Simulation summary

compound, symmetry, theory, Drude plasma energy ħΩ_p [eV], root-mean-square Fermi velocity [×10⁵ m/s], interconnect figure of merit ρλ [×10⁻¹⁶ Ω m²], minimum unscreened plasma frequency [eV], plasma frequency along the direction where it is highest [eV], ρλ along the most favorable axis [×10⁻¹⁶ Ω m²]
DyPd₂Si, Pnma, r²SCAN, 2.43, 3.44, 30.9, 1.90, 2.89, 22.5
Cu4CrSe4, I-42m, r²SCAN, 1.64, 2.54, 47.9, 1.53, 1.69, 44.5
VW2Cr, P4/mmm, r²SCAN, 6.09, 7.28, 10.3, 6.04, 6.21, 10.2
Hf₃Zr₂, Cmcm, r²SCAN, 3.69, 4.27, 16.3, 3.23, 4.04, 12.5
RuRh₅, P4/mmm, r²SCAN, 8.18, 5.51, 4.29, 6.91, 8.75, 3.77
Sr₂Ag₅Ga₃, P4̄m2, r²SCAN, 4.41, 7.71, 20.5, 3.16, 4.91, 16.7
Sc3Mg3IrGe2, P-62m, r²SCAN, 2.79, 3.42, 23.4, 2.56, 3.19, 19.4
Zr₂NbPt, P4/mmm, r²SCAN, 5.35, 5.31, 9.48, 4.46, 5.74, 8.25
Sr2HfZrAs4, P2/m, r²SCAN, 1.63, 4.93, 94.9, 1.41, 1.80, 79.7
CaYPt2Ga2, P-3m1, r²SCAN, 5.38, 6.54, 12.1, 3.71, 6.05, 10.1
Nb₃WSe₂S₆, Imm2, r2SCAN+rVV10, 1.77, 2.95, 51.4, 1.06, 2.24, 31.2
CaYPd4Ge2, P-6m2, r²SCAN, 5.54, 6.72, 11.3, 4.21, 6.10, 9.44